DFT results

With r2SCAN-L, we obtain for kesterite ZnCu<sub>2</sub>GeSe<sub>4</sub> a volume of the unit cell of 353.1 Å³ and a number of atoms in the cell of 16.